Task: estimate the r2SCAN shifted to the HSE06 gap result for tetragonal Cd5OS4 (I-4m2).
Answer: real part of the refractive index at 589 nm with the electric field perpendicular to c 2.50 and RI at 589 nm (along c) 2.58

Task: estimate the r2SCAN result for rhombohedral Ti6N (R-3).
Answer: formation enthalpy -0.61 eV/atom

Q: What does r2SCAN give for Mg3InN (Pm-3m)?
A: The interband ε_2 at 3 eV is 7.2 and the interband ε_2 at 5 eV is 9.2.

Q: What does r2SCAN give for tetragonal CrRu5Al4 (P4/mmm)?
A: The bulk elastic modulus is 225 GPa.

Task: estimate the PBEsol result for tetragonal NdRuAsO (P4/nmm).
Answer: mean atomic volume 16.6 Å³/atom

Task: estimate the r2SCAN result for monoclinic SrLa2RhO6 (P2_1/c).
Answer: volume magnetization μ_0M 0.080 T

Task: estimate the PBEsol result for full-Heusler Co2FeAl (-3% equibiaxial strain in (001)).
Answer: softest optical mode frequency at q = 0 (negative if unstable) 240.8 cm⁻¹

Q: What does HSE06 give for c-Zr3N4 (I-43d) (-1% biaxial strain in the (001) plane)?
A: The density is 7.260 g/cm3, the mean distance to the closest neighbouring atom is 2.202 Å, the min. N–1NN distance is 2.200 Å, the longest N bond length in the first coordination shell is 2.635 Å and the strain along the (001) plane normal is 0.617 %.
Measurements on unstrained Zr3N4 (cubic (c-Zr3N4), I-43d) find a density of 7.15 g/cm³.

Q: What does HSE06 with spin-orbit coupling where it matters, averaged at 300 K give for monoclinic ZrTe2Br5 (C2/m)?
A: The direction-averaged hole mass from HSE06 is 2.03 m₀.

Task: estimate the r2SCAN result for trigonal MgSnF6 (P312).
Answer: E_g (r2SCAN, no SOC) 6.13 eV

Task: estimate the PBEsol result for monoclinic Ca2Pt2In (C2/c).
Answer: mean atomic volume 22.1 Å³/atom

Q: What does r2SCAN+rVV10 give for TlGeCl3 (P21/m)?
A: The density of states effective mass for electrons is 2.4 m₀, the N_c at 300 K is 9.1e+19 cm^-3, the energy distance from the lowest conduction band to the next is 0.15 eV, the hole mass is 1.9 m₀, the hole DOS mass m_dh is 4.2 m₀ and the effective density of states in the valence band at 300 K is 2.2e+20 cm^-3.

Q: What does r2SCAN give for tetragonal Cu2GaAlS4 (I-4)?
A: The modulus of the aluminum nuclear quadrupole coupling e²Qq/h is 0.583 MHz, the highest Al NQR frequency is 0.175 MHz, the S-site V_zz is 6.15 ×10²¹ V/m², the S-site field-gradient asymmetry parameter is 0.80, the modulus of the sulfur nuclear quadrupole coupling e²Qq/h is 10.3 MHz and the highest S NQR frequency is 5.68 MHz.

Task: estimate the SevenNet-0 (machine-learned potential) result for orthorhombic Lu3NbN4 (Cmmm).
Answer: softest optical mode frequency at q = 0 (negative if unstable) 93.67 cm⁻¹

Q: What does r2SCAN+U give for monoclinic TlV2WO8 (C2/m)?
A: The formation enthalpy is -2.13 eV/atom.

Task: estimate the r2SCAN result for Ge on In's site next to Ge on In's site in bixbyite In2O3 (Ia-3).
Answer: association energy (positive = bound) for Ge_In^• + Ge_In^• -> (Ge_In-Ge_In)^•• -0.58 eV